Task: estimate the PBEsol result for Au6In2Ag (C2/m, No. 12).
Answer: unit-cell volume (Z = 2) 323.9 Å³

Q: What does r2SCAN give for Nb3N2 (R-3c, No. 167)?
A: The unit-cell volume (hexagonal axes, Z = 6) is 372.9 Å³.

Q: What does r2SCAN+rVV10 give for BaSr2Al2Sb4 (C2/m, No. 12)?
A: The unit-cell volume is 588.8 Å³ and the number of atoms in the cell is 18.

Task: estimate the PBEsol result for PbN3Cl (P2_1/m, No. 11).
Answer: unit-cell volume (10 atoms) 166.4 Å³ and volume per atom 16.64 Å³

Task: estimate the r2SCAN+U result for Na2FeSnF6 (P1, No. 1).
Answer: unit-cell volume 140.3 Å³ and number of atoms in the cell 10

Task: estimate the PET-OMat-S (machine-learned potential) result for Co2FeSi (Pm-3m, No. 221).
Answer: unit-cell volume 176.6 Å³, number of formula units Z 4 and volume per atom 11.04 Å³

Task: estimate the r2SCAN result for KAlGe (P4/nmm, No. 129).
Answer: unit-cell volume (6 atoms) 152.5 Å³

Q: What does r2SCAN give for MoPt6Ga (P4/mmm, No. 123)?
A: The unit-cell volume is 121.2 Å³ and the number of atoms in the cell is 8.

Task: estimate the r2SCAN result for InMoO3 (Cm, No. 8).
Answer: unit-cell volume (30 atoms) 458.1 Å³

Q: What does r2SCAN+D3(BJ) give for NaLi2Sb (Fm-3m, No. 225)?
A: The unit-cell volume (16 atoms) is 305.2 Å³.

Task: estimate the r2SCAN result for B6TeO12 (R-3, No. 148).
Answer: unit-cell volume (hexagonal axes, 57 atoms) 693.7 Å³

Task: estimate the r2SCAN+rVV10 result for KInTe2 (I4/mcm, No. 140).
Answer: unit-cell volume (16 atoms) 542.4 Å³